Calculated properties

Q: What does r²SCAN give for SnZnAu4Sc2 in R-3m, #166?
A: The permittivity at 633 nm (ε1) is -11 and the permittivity at 633 nm (ε2) is 17.

Task: estimate the r²SCAN result for CuZr2GeSi3 in Cmcm, #63.
Answer: permittivity at 633 nm (ε1) 6.0 and permittivity at 633 nm (ε2) 24

Task: estimate the r2SCAN+rVV10 result for GeIrTe4 in C2/m, #12.
Answer: permittivity at 633 nm (ε1) 0.90 and permittivity at 633 nm (ε2) 24

Task: estimate the r²SCAN result for Fe5B2P in I4/mcm, #140.
Answer: permittivity at 633 nm (ε1) -1.8 and permittivity at 633 nm (ε2) 18

Task: estimate the r²SCAN result for Ga2Pt2YCa in P-3m1, #164.
Answer: permittivity at 633 nm (ε1) -9.1 and permittivity at 633 nm (ε2) 9.1

Q: What does r²SCAN give for NdRu2Si2 in I4/mmm?
A: The permittivity at 633 nm (ε1) is 4.9 and the permittivity at 633 nm (ε2) is 17.

Q: What does r2SCAN+rVV10 give for La8As3Se5 in R-3m, #166?
A: The permittivity at 633 nm (ε1) is 3.4 and the permittivity at 633 nm (ε2) is 1.4.

Q: What does r²SCAN give for YPtCuIn in F-43m?
A: The permittivity at 633 nm (ε1) is -9.1 and the permittivity at 633 nm (ε2) is 8.7.

Task: estimate the r²SCAN result for Pt3BaP3 in Pm-3n, #223.
Answer: permittivity at 633 nm (ε1) -5.0 and permittivity at 633 nm (ε2) 26

Task: estimate the r2SCAN+rVV10 result for Bi4Ca3 in Cmcm, #63.
Answer: permittivity at 633 nm (ε1) 5.1 and permittivity at 633 nm (ε2) 18

Q: What does r²SCAN give for Sn4PtSr in Cmcm, #63?
A: The permittivity at 633 nm (ε1) is -11 and the permittivity at 633 nm (ε2) is 22.

Task: estimate the r²SCAN result for In5Pt2Mg4 in P2/m, #10.
Answer: permittivity at 633 nm (ε1) -27 and permittivity at 633 nm (ε2) 20